Compound; Symmetry; Functional; Remark; Result
BaGeSi3O9; P-6c2, No. 188; r2SCAN; signs depend on the cell's orientation; ions' part of the Pockels coefficient (r22) -0.87 pm/V
β-Li3AsO4; -; r2SCAN; signs depend on the cell's orientation; "ions' part of the Pockels coefficient (r33) -0.83 pm/V; ions' part of the Pockels coefficient (r13) 0.38 pm/V; ions' part of the Pockels coefficient (r23) 0.45 pm/V; ions' part of the Pockels coefficient (r51) 0.29 pm/V; ions' part of the Pockels coefficient (r42) 0.31 pm/V"
YCuSe2; P3m1; r2SCAN; signs depend on the cell's orientation; "ions' part of the Pockels coefficient (r33) -0.32 pm/V; ions' part of the Pockels coefficient (r22) -1.29 pm/V; ions' part of the Pockels coefficient (r51) 1.26 pm/V; ions' part of the Pockels coefficient (r13) 0.68 pm/V"
Ge2B2O5; P1; r2SCAN; signs depend on the cell's orientation; "ions' part of the Pockels coefficient (r11) -1.95 pm/V; ions' part of the Pockels coefficient (r23) -0.62 pm/V; ions' part of the Pockels coefficient (r21) -1.00 pm/V; ions' part of the Pockels coefficient (r33) -0.78 pm/V; ions' part of the Pockels coefficient (r32) 0.38 pm/V; ions' part of the Pockels coefficient (r52) -0.12 pm/V"
SD-Li2PO2N; -; r2SCAN; signs depend on the cell's orientation; "ions' part of the Pockels coefficient (r33) 0.65 pm/V; ions' part of the Pockels coefficient (r23) -0.12 pm/V; ions' part of the Pockels coefficient (r42) -0.13 pm/V; ions' part of the Pockels coefficient (r13) -0.38 pm/V; ions' part of the Pockels coefficient (r51) -0.27 pm/V"
W3MoTe2Se6; P-6m2, No. 187; r²SCAN and r²SCAN+rVV10; signs depend on the cell's orientation; ions' part of the Pockels coefficient (r22) -0.01 pm/V
GaVO4; Pnc2; r2SCAN; signs depend on the cell's orientation; "ions' part of the Pockels coefficient (r42) 9.95 pm/V; ions' part of the Pockels coefficient (r33) 5.50 pm/V; ions' part of the Pockels coefficient (r51) 4.17 pm/V; ions' part of the Pockels coefficient (r23) 3.47 pm/V; ions' part of the Pockels coefficient (r13) 2.54 pm/V"
calcium zinc antimonide Ca2ZnSb2; Cmc2_1, No. 36; r²SCAN and r²SCAN+rVV10; signs depend on the cell's orientation; "ions' part of the Pockels coefficient (r33) 0.65 pm/V; ions' part of the Pockels coefficient (r13) 0.96 pm/V; ions' part of the Pockels coefficient (r51) -0.12 pm/V; ions' part of the Pockels coefficient (r23) 0.44 pm/V; ions' part of the Pockels coefficient (r42) -0.48 pm/V"
sodium gallium oxide NaGaO2; Pna2_1, No. 33; r2SCAN; signs depend on the cell's orientation; "ions' part of the Pockels coefficient (r33) 0.77 pm/V; ions' part of the Pockels coefficient (r23) -0.35 pm/V; ions' part of the Pockels coefficient (r42) -0.34 pm/V; ions' part of the Pockels coefficient (r51) -0.29 pm/V; ions' part of the Pockels coefficient (r13) -0.15 pm/V"
samarium magnesium hydride SmMg2H7; P4_12_12, No. 92; r2SCAN; signs depend on the cell's orientation; ions' part of the Pockels coefficient (r41) 0.69 pm/V
Zn2TeSe; R3m; r²SCAN and r²SCAN+rVV10; signs depend on the cell's orientation; "ions' part of the Pockels coefficient (r33) 0.25 pm/V; ions' part of the Pockels coefficient (r22) 0.14 pm/V; ions' part of the Pockels coefficient (r13) 0.13 pm/V; ions' part of the Pockels coefficient (r51) 0.10 pm/V"
monoclinic Cu2SiS3; -; r2SCAN; signs depend on the cell's orientation; "ions' part of the Pockels coefficient (r21) 0.82 pm/V; ions' part of the Pockels coefficient (r62) 0.76 pm/V; ions' part of the Pockels coefficient (r42) 0.62 pm/V; ions' part of the Pockels coefficient (r11) -0.65 pm/V; ions' part of the Pockels coefficient (r23) 0.14 pm/V; ions' part of the Pockels coefficient (r31) 0.45 pm/V"
ZnInGaSe3S; P1, No. 1; r²SCAN and r²SCAN+rVV10; signs depend on the cell's orientation; "ions' part of the Pockels coefficient (r41) -0.76 pm/V; ions' part of the Pockels coefficient (r52) -0.74 pm/V; ions' part of the Pockels coefficient (r63) -0.29 pm/V; ions' part of the Pockels coefficient (r53) 0.22 pm/V; ions' part of the Pockels coefficient (r11) 0.13 pm/V; ions' part of the Pockels coefficient (r21) -0.02 pm/V"
lutetium yttrium oxide Lu3Y5O12; P1, No. 1; r2SCAN; signs depend on the cell's orientation; "ions' part of the Pockels coefficient (r32) 0.13 pm/V; ions' part of the Pockels coefficient (r11) -0.07 pm/V; ions' part of the Pockels coefficient (r43) 0.05 pm/V; ions' part of the Pockels coefficient (r13) -0.07 pm/V; ions' part of the Pockels coefficient (r31) 0.06 pm/V; ions' part of the Pockels coefficient (r62) 0.03 pm/V"
Ba3Si6O9N4; P3; r2SCAN; signs depend on the cell's orientation; "ions' part of the Pockels coefficient (r51) 0.28 pm/V; ions' part of the Pockels coefficient (r13) -0.33 pm/V; ions' part of the Pockels coefficient (r22) 0.05 pm/V; ions' part of the Pockels coefficient (r11) 0.23 pm/V; ions' part of the Pockels coefficient (r41) 0.06 pm/V; ions' part of the Pockels coefficient (r33) -0.03 pm/V"
Ag2Ga2SeS3; C2; r2SCAN; signs depend on the cell's orientation; "ions' part of the Pockels coefficient (r32) -1.19 pm/V; ions' part of the Pockels coefficient (r43) -0.93 pm/V; ions' part of the Pockels coefficient (r12) 1.24 pm/V; ions' part of the Pockels coefficient (r52) -0.78 pm/V; ions' part of the Pockels coefficient (r61) 0.92 pm/V; ions' part of the Pockels coefficient (r41) -0.77 pm/V"